Simulation summary

When CaEu(OH)2Br2 (P3m1, #156) is calculated with r²SCAN, the net moment is 0.9 μB per atom.
When FeRh6Al5 (Cmmm, #65) is calculated with r²SCAN, the net moment is 0.0 μB per atom.
When Ba5BeIr4O18 (P1) is calculated with r²SCAN, the net moment is 0.1 μB per atom.
When AgTaSb2S6 (R-3m) is calculated with r²SCAN+rVV10, the net moment is 0.0 μB per atom.
We ran r²SCAN+U+rVV10 on Cs2NiICl6 (I4/mmm, #139) and found that its net moment is 0.0 μB per atom.
When TiOBr (Pmmn, #59) is calculated with r²SCAN+U+rVV10, the net moment is 0.0 μB per atom.
When TlCoF5 (C2/c, #15) is calculated with r²SCAN+U, the net moment is 0.0 μB per atom.
We ran r²SCAN+U on NaIn2VF6 (R-3m, #166) and found that its net moment is 0.2 μB per atom.